Within r²SCAN, rhombohedral IrSrBa3O6 (R-3c, No. 167) is found to have a Ba 5p electron count per atom (filled states) of 5.9, a mean energy of the filled barium 5p states measured from the valence band edge of -12.26 eV, an Ir 5d electron count per atom (filled states) of 6.7, a mean energy of the filled iridium 5d states measured from the valence band edge of -3.40 eV, an O 2p electron count per atom (filled states) of 5.1 and a mean energy of the filled oxygen 2p states measured from the valence band edge of -3.12 eV. orthorhombic Nb2Ta2TiB6 (Cmmm, No. 65) was studied in r²SCAN, where its Ti 3d electron count per atom (filled states) equals 2.8, its occupied Ti 3d band centre relative to EF equals -3.18 eV, its Ta 5d electron count per atom (filled states) equals 3.9, its occupied Ta 5d band centre relative to EF equals -3.40 eV, its Nb 4d electron count per atom (filled states) equals 4.1 and its occupied Nb 4d band centre relative to EF equals -3.23 eV. Within r²SCAN+U, DyNi(SO4)(OH)3 (Pnma) is found to have a Dy 5d electron count per atom (filled states) of 1.1, a mean energy of the filled dysprosium 5d states measured from the valence band edge of -4.04 eV, a Ni 3d electron count per atom (filled states) of 8.2, a mean energy of the filled nickel 3d states measured from the valence band edge of -2.23 eV, a H 1s electron count per atom (filled states) of 0.3 and a mean energy of the filled hydrogen 1s states measured from the valence band edge of -6.13 eV. Within r²SCAN, tetragonal Pd2TbSi2 (I4/mmm, No. 139) is found to have a Tb 5d electron count per atom (filled states) of 2.1, an occupied Tb 5d band centre relative to EF of -2.66 eV, a Pd 4d electron count per atom (filled states) of 9.3, an occupied Pd 4d band centre relative to EF of -3.94 eV, a Si 3p electron count per atom (filled states) of 2.9 and an occupied Si 3p band centre relative to EF of -3.65 eV. Within r²SCAN, tetragonal ZrMg (P4/nmm, No. 129) is found to have a Zr 4d electron count per atom (filled states) of 3.2 and an occupied Zr 4d band centre relative to EF of -1.39 eV. Within r²SCAN, ScFe5Ga7 (Imm2) is found to have a Sc 3d electron count per atom (filled states) of 1.9, an occupied Sc 3d band centre relative to EF of -2.09 eV, a Fe 3d electron count per atom (filled states) of 6.8, an occupied Fe 3d band centre relative to EF of -2.59 eV, a Ga 4s electron count per atom (filled states) of 1.1 and an occupied Ga 4s band centre relative to EF of -6.93 eV. monoclinic Cd2Cs2S3 (C2/m, No. 12) was studied in r²SCAN+rVV10, where its Cs 5p electron count per atom (filled states) equals 6.0, its mean energy of the filled cesium 5p states measured from the valence band edge equals -8.14 eV, its Cd 4d electron count per atom (filled states) equals 10, its mean energy of the filled cadmium 4d states measured from the valence band edge equals -7.92 eV, its S 3p electron count per atom (filled states) equals 5.3 and its mean energy of the filled sulfur 3p states measured from the valence band edge equals -1.66 eV. rhombohedral NpB2C (R-3m, No. 166) was studied in r²SCAN, where its C 2p electron count per atom (filled states) equals 3.1 and its occupied C 2p band centre relative to EF equals -4.99 eV. Within r²SCAN, η-Zn3Zr3O is found to have a Zr 4d electron count per atom (filled states) of 3.2, an occupied Zr 4d band centre relative to EF of -2.00 eV, a Zn 3d electron count per atom (filled states) of 9.9, an occupied Zn 3d band centre relative to EF of -7.33 eV, an O 2p electron count per atom (filled states) of 4.8 and an occupied O 2p band centre relative to EF of -7.31 eV. Within r²SCAN+rVV10, Ge3Cl5F (Cm) is found to have a Ge 4s electron count per atom (filled states) of 1.8, a mean energy of the filled germanium 4s states measured from the valence band edge of -5.32 eV, a Ge 4p electron count per atom (filled states) of 1.2, a mean energy of the filled germanium 4p states measured from the valence band edge of -2.99 eV, a Cl 3p electron count per atom (filled states) of 5.3 and a mean energy of the filled chlorine 3p states measured from the valence band edge of -2.38 eV. tetragonal In12AgMg3 (P4/mmm, No. 123) was studied in r²SCAN, where its Ag 4d electron count per atom (filled states) equals 9.8, its occupied Ag 4d band centre relative to EF equals -4.93 eV, its In 5s electron count per atom (filled states) equals 1.3, its occupied In 5s band centre relative to EF equals -4.91 eV, its In 5p electron count per atom (filled states) equals 2.1 and its occupied In 5p band centre relative to EF equals -3.49 eV. orthorhombic CuScP2 (Fmm2, No. 42) was studied in r²SCAN, where its Sc 3d electron count per atom (filled states) equals 1.9, its occupied Sc 3d band centre relative to EF equals -2.91 eV, its Cu 3d electron count per atom (filled states) equals 9.7, its occupied Cu 3d band centre relative to EF equals -3.59 eV, its P 3p electron count per atom (filled states) equals 3.8 and its occupied P 3p band centre relative to EF equals -3.96 eV. Within r²SCAN, orthorhombic AgPdBa3 (Cmcm, No. 63) is found to have a Ba 5p electron count per atom (filled states) of 6.0, an occupied Ba 5p band centre relative to EF of -14.40 eV, a Pd 4d electron count per atom (filled states) of 9.7, an occupied Pd 4d band centre relative to EF of -3.01 eV, an Ag 4d electron count per atom (filled states) of 9.9 and an occupied Ag 4d band centre relative to EF of -4.86 eV. monoclinic Ag3CuBa6 (P21/m, No. 11) was studied in r²SCAN, where its Ba 5p electron count per atom (filled states) equals 6.0, its occupied Ba 5p band centre relative to EF equals -14.56 eV, its Cu 3d electron count per atom (filled states) equals 9.9, its occupied Cu 3d band centre relative to EF equals -2.70 eV, its Ag 4d electron count per atom (filled states) equals 9.9 and its occupied Ag 4d band centre relative to EF equals -4.99 eV. Within r²SCAN, trigonal Ga2Nb3TiN2 (P3m1, No. 156) is found to have a Ga 4p electron count per atom (filled states) of 2.1, an occupied Ga 4p band centre relative to EF of -3.38 eV, a N 2p electron count per atom (filled states) of 4.0 and an occupied N 2p band centre relative to EF of -6.11 eV. monoclinic RhCo3La8 (Cm, No. 8) was studied in r²SCAN, where its Rh 4d electron count per atom (filled states) equals 8.3 and its occupied Rh 4d band centre relative to EF equals -3.05 eV. Within r²SCAN, LuAu2 (I4/mmm) is found to have a Lu 5d electron count per atom (filled states) of 2.4, an occupied Lu 5d band centre relative to EF of -3.23 eV, a Lu 4f electron count per atom (filled states) of 14, an occupied Lu 4f band centre relative to EF of -5.10 eV, an Au 5d electron count per atom (filled states) of 9.6 and an occupied Au 5d band centre relative to EF of -4.93 eV. Within r²SCAN, tetragonal GaCuTi2 (P4/mmm, No. 123) is found to have a Ti 3d electron count per atom (filled states) of 3.0, an occupied Ti 3d band centre relative to EF of -1.71 eV, a Cu 3d electron count per atom (filled states) of 9.6, an occupied Cu 3d band centre relative to EF of -3.39 eV, a Ga 4s electron count per atom (filled states) of 1.1 and an occupied Ga 4s band centre relative to EF of -7.01 eV. Within r²SCAN+rVV10, AgZn2InTe4 (I-42m) is found to have an Ag 4d electron count per atom (filled states) of 9.9, a mean energy of the filled silver 4d states measured from the valence band edge of -3.75 eV, a Zn 3d electron count per atom (filled states) of 10, a mean energy of the filled zinc 3d states measured from the valence band edge of -7.09 eV, an In 5s electron count per atom (filled states) of 1.1 and a mean energy of the filled indium 5s states measured from the valence band edge of -6.31 eV. Within r²SCAN, orthorhombic IrFe5Hf6 (Cmmm, No. 65) is found to have a Hf 5d electron count per atom (filled states) of 3.1, an occupied Hf 5d band centre relative to EF of -2.54 eV, a Fe 3d electron count per atom (filled states) of 6.9, an occupied Fe 3d band centre relative to EF of -1.64 eV, an Ir 5d electron count per atom (filled states) of 7.9 and an occupied Ir 5d band centre relative to EF of -3.75 eV. Within r²SCAN+rVV10, triclinic C15H11FN2O3S (P-1, No. 2) is found to have a C 2p electron count per atom (filled states) of 2.7, a mean energy of the filled carbon 2p states measured from the valence band edge of -5.32 eV, a H 1s electron count per atom (filled states) of 0.7, a mean energy of the filled hydrogen 1s states measured from the valence band edge of -6.47 eV, an O 2p electron count per atom (filled states) of 4.6 and a mean energy of the filled oxygen 2p states measured from the valence band edge of -4.65 eV. Within r²SCAN+rVV10, triclinic C11H8Cl2CuN2O (P-1, No. 2) is found to have a N 2p electron count per atom (filled states) of 3.6, a mean energy of the filled nitrogen 2p states measured from the valence band edge of -5.48 eV, a H 1s electron count per atom (filled states) of 0.7, a mean energy of the filled hydrogen 1s states measured from the valence band edge of -6.42 eV, a Cu 3d electron count per atom (filled states) of 9.3 and a mean energy of the filled copper 3d states measured from the valence band edge of -2.14 eV. cubic AlGdO3 was studied in r²SCAN, where its Gd 5d electron count per atom (filled states) equals 1.1, its mean energy of the filled gadolinium 5d states measured from the valence band edge equals -3.12 eV, its Gd 4f electron count per atom (filled states) equals 7.1, its mean energy of the filled gadolinium 4f states measured from the valence band edge equals -3.68 eV, its Al 3p electron count per atom (filled states) equals 0.6 and its mean energy of the filled aluminum 3p states measured from the valence band edge equals -4.54 eV. orthorhombic In4NiCa (Pmma, No. 51) was studied in r²SCAN, where its Ni 3d electron count per atom (filled states) equals 8.9, its occupied Ni 3d band centre relative to EF equals -2.10 eV, its In 5s electron count per atom (filled states) equals 1.2, its occupied In 5s band centre relative to EF equals -5.82 eV, its In 5p electron count per atom (filled states) equals 2.3 and its occupied In 5p band centre relative to EF equals -3.43 eV. monoclinic MnNi2Te6 (C2/m, No. 12) was studied in r²SCAN+rVV10, where its Te 5p electron count per atom (filled states) equals 4.3 and its occupied Te 5p band centre relative to EF equals -3.27 eV. orthorhombic InSr4N (Cmcm, No. 63) was studied in r²SCAN+rVV10, where its In 5s electron count per atom (filled states) equals 1.6, its occupied In 5s band centre relative to EF equals -4.87 eV, its In 5p electron count per atom (filled states) equals 3.6, its occupied In 5p band centre relative to EF equals -0.68 eV, its N 2p electron count per atom (filled states) equals 4.9 and its occupied N 2p band centre relative to EF equals -1.83 eV. monoclinic Sc6Ge2P3Se (C2/m, No. 12) was studied in r²SCAN, where its Sc 3d electron count per atom (filled states) equals 1.8, its occupied Sc 3d band centre relative to EF equals -2.34 eV, its Ge 4s electron count per atom (filled states) equals 1.5, its occupied Ge 4s band centre relative to EF equals -7.99 eV, its Ge 4p electron count per atom (filled states) equals 3.2 and its occupied Ge 4p band centre relative to EF equals -1.52 eV. tetragonal GaScY2N (P4/mmm, No. 123) was studied in r²SCAN, where its Y 4d electron count per atom (filled states) equals 1.9, its occupied Y 4d band centre relative to EF equals -2.48 eV, its Sc 3d electron count per atom (filled states) equals 1.6, its occupied Sc 3d band centre relative to EF equals -2.17 eV, its Ga 4s electron count per atom (filled states) equals 1.2 and its occupied Ga 4s band centre relative to EF equals -6.48 eV. rhombohedral InNi2Sr (R3m, No. 160) was studied in r²SCAN, where its Ni 3d electron count per atom (filled states) equals 8.9, its occupied Ni 3d band centre relative to EF equals -1.82 eV, its In 5s electron count per atom (filled states) equals 1.5, its occupied In 5s band centre relative to EF equals -5.56 eV, its In 5p electron count per atom (filled states) equals 2.5 and its occupied In 5p band centre relative to EF equals -2.39 eV. Within r²SCAN+rVV10, tetragonal KIn(C2O4)2·4H2O (I41/a, No. 88) is found to have a K 3p electron count per atom (filled states) of 6.0, a mean energy of the filled potassium 3p states measured from the valence band edge of -9.99 eV, an In 5s electron count per atom (filled states) of 0.6, a mean energy of the filled indium 5s states measured from the valence band edge of -6.03 eV, an In 5p electron count per atom (filled states) of 0.8 and a mean energy of the filled indium 5p states measured from the valence band edge of -5.37 eV. Within r²SCAN, cubic In2Y6O (Fm-3m, No. 225) is found to have an O 2p electron count per atom (filled states) of 4.9 and an occupied O 2p band centre relative to EF of -6.21 eV. orthorhombic Zn4La3Si4 (Immm, No. 71) was studied in r²SCAN, where its La 5d electron count per atom (filled states) equals 2.5, its occupied La 5d band centre relative to EF equals -2.34 eV, its La 4f electron count per atom (filled states) equals 0.2, its occupied La 4f band centre relative to EF equals -1.94 eV, its Zn 3d electron count per atom (filled states) equals 9.9 and its occupied Zn 3d band centre relative to EF equals -7.80 eV.